First-principles data

r²SCAN predicts that Na2MnAlH6 (No. 225) has a conventional cell volume (40 atoms) of 400.4 Å³.
HSE06 gives BaIrCuZn (No. 160) a unit cell volume (hexagonal axes, 12 atoms) of 275.9 Å³.
r²SCAN gives IrIn3 (No. 62) a unit cell volume (16 atoms) of 334.4 Å³.
HSE06+D3 gives Bi2Se3 (No. 166) a volume of the conventional unit cell (hexagonal axes, Z = 3) of 408.9 Å³.
r2SCAN+rVV10 gives Rb7LiHf22Te48 (No. 1) a cell volume V (78 atoms) of 2651 Å³.
PBEsol gives Cd4ZnTe5 (Cm) a volume of the unit cell of 650.9 Å³ and a number of atoms in the cell of 20.
r2SCAN+D3(BJ)-ATM predicts that Bi3AsO4F4 (No. 1) has a unit cell volume of 203.8 Å³ and a number of atoms in the cell of 12.
SevenNet-0+D3(BJ) (machine-learned potential) gives HfSnO4 (No. 65) a unit cell volume of 149.6 Å³, a number of atoms in the cell of 12 and a volume per atom of 12.46 Å³.